{"compound": "monoclinic Sc4SbTe4", "space_group": "C2/m, #12", "method": "r²SCAN+rVV10", "shear modulus μ [GPa]": 35, "E [GPa]": 86}
{"compound": "Li2HP3O9", "space_group": "P1", "method": "r²SCAN shifted to the HSE06 gap", "refractive index in the long-wavelength limit": 1.59, "electronic contribution to the dielectric constant": 2.54, "n(589 nm)": 1.60, "optical birefringence (λ → ∞)": 0.025, "birefringence (λ = 589 nm)": 0.025, "Vd": 87}